First-principles data

crystal	case	method	remark	result
cubic GaAs	copper at the gallium position neighboring indium at the gallium position	HSE	-	M<sub>tot</sub> (q = 0) 2 Bohr magnetons; M<sub>tot</sub> (q = -1) 1 Bohr magnetons; M<sub>tot</sub> (q = -2) 0 Bohr magnetons
monoclinic ZrO<sub>2</sub>	scandium at the zirconium position neighboring interstitial fluorine	HSE	Sc_Zr–F_i can rearrange into a lower defect	M<sub>tot</sub> (q = -2) 0 Bohr magnetons
cubic In<sub>2</sub>O<sub>3</sub>	zinc at the indium position neighboring an indium-site vacancy	HSE	the host may rearrange around Zn_In–v_In(+2); another spin is within 0.1 eV	M<sub>tot</sub> (q = +2) 4 Bohr magnetons
zincblende GaP	magnesium at the gallium position neighboring a gallium-site vacancy	HSE	Mg_Ga–v_Ga(-1) can rearrange into a lower defect; Mg_Ga–v_Ga can rearrange into a lower defect	M<sub>tot</sub> (q = -1) 1 Bohr magnetons